AgGaSiO5 [P1]
functional: r²SCAN
unit cell volume (64 atoms): 841.6 Å³

BaInCrF6 [#156]
functional: r2SCAN+U
unit cell volume: 133.9 Å³
number of atoms in the cell: 9

Ca2Pt5InAl2 [#127]
functional: r²SCAN
unit cell volume (20 atoms): 357.6 Å³

Ca3H2I4 [#139]
functional: rVV10
unit-cell volume: 683.0 Å³
number of formula units Z: 2